According to LDA, orthorhombic Sn3PbSi2 in Imm2, orthorhombic has a volume of the unit cell (Z = 2) of 344.1 Å³.
At the r2SCAN level, MgHgSi2P4 in I-4 shows a conventional cell volume of 335.8 Å³ and a number of formula units Z of 2.
At the HSE06 level, tetragonal MnTe in P4/nmm, tetragonal shows a cell volume of 134.4 Å³ and a number of formula units Z of 2.
According to r2SCAN, monoclinic MnCoSi2 in P21, monoclinic has a unit cell volume (8 atoms) of 88.88 Å³.
At the SevenNet-l3i5 (machine-learned potential) level, hexagonal Zr3Ir2In3 in P-62m, hexagonal shows a unit cell volume (8 atoms) of 165.2 Å³ and a volume per atom of 20.66 Å³.
At the MACE-MPA-0 (machine-learned potential) level, hexagonal CdIn2GeO6 in P-6m2, hexagonal shows a unit cell volume of 138.1 Å³ and a number of formula units Z of 1.
According to PBEsol, YAlGa2N4 in R3m has a unit-cell volume (hexagonal axes, 24 atoms) of 248.4 Å³.
According to MACE-MPA-0 (machine-learned potential), trigonal TaHfC in P3m1, trigonal has a conventional cell volume (Z = 1) of 44.87 Å³.
According to PBEsol, monoclinic TlHfS2Cl in P21/m, monoclinic has a conventional cell volume of 254.9 Å³ and a number of formula units Z of 2.
At the HSE06 level, tetragonal ordered PdPtSi0.75Ge0.25 in I4mm, tetragonal shows a unit cell volume of 363.3 Å³, a number of atoms in the cell of 24 and a volume per atom of 15.14 Å³.
According to r2SCAN, orthorhombic VCoB3 in Cmcm, orthorhombic has a unit cell volume of 154.0 Å³, a number of atoms in the cell of 20 and a volume per atom of 7.700 Å³.
At the AM05 level, 6H-ZnS in P63mc, hexagonal shows a unit cell volume (Z = 6) of 230.7 Å³.
At the PBEsol level, orthorhombic ordered In0.75Al0.25P in Pmm2, orthorhombic shows a conventional cell volume (8 atoms) of 192.1 Å³ and a volume per atom of 24.01 Å³.
According to r2SCAN, TiGa2 in I41/amd has a unit cell volume (24 atoms) of 369.4 Å³ and a volume per atom of 15.39 Å³.
At the PET-OMat-S (machine-learned potential) level, orthorhombic ZrPd7Pt in Imm2, orthorhombic shows a unit cell volume of 284.2 Å³ and a number of formula units Z of 2.
According to vdW-DF3-opt2, tetragonal NaYTe4O10 in P42/nbc, tetragonal has a unit cell volume of 1073 Å³ and a number of atoms in the cell of 64.
At the PET-OMAD-S (machine-learned potential) level, tetragonal NaCu2PSe4 in I-42m, tetragonal shows a unit cell volume (16 atoms) of 350.1 Å³ and a volume per atom of 21.88 Å³.
At the PBEsol level, rhombohedral ordered Mg0.25Cd0.5Hg0.25Te in R3m, rhombohedral shows a unit cell volume (hexagonal axes, 24 atoms) of 817.1 Å³ and a volume per atom of 34.04 Å³.
At the r2SCAN+SOC level, Hf2SnSb3 in P-4m2 shows a unit cell volume of 142.7 Å³ and a number of atoms in the cell of 6.
According to PET-MAD-S 1.6 (machine-learned potential), SrHfMoO6 in F-43m has a volume of the unit cell (Z = 4) of 499.6 Å³.
According to r2SCAN+rVV10, monoclinic Sr2PbBiP in P21/m, monoclinic has a volume of the conventional unit cell of 353.3 Å³ and a number of atoms in the cell of 10.
According to PBEsol, orthorhombic ordered Sc0.75In0.25N in Fmmm, orthorhombic has a conventional cell volume (64 atoms) of 739.6 Å³.
At the r2SCAN level, tetragonal ordered CaMgSi0.25Ge0.75 in I4mm, tetragonal shows a unit-cell volume (24 atoms) of 563.9 Å³.
According to r2SCAN, AgBi2RhO6 in R3 has a volume of the conventional unit cell (hexagonal axes) of 422.7 Å³ and a number of formula units Z of 3.